Calculated properties

r²SCAN+SOC gives Al1 As1 Ga4 Sb4 (I4̄m2) a volume of the conventional unit cell of 554.3 Å³ and a number of formula units Z of 2.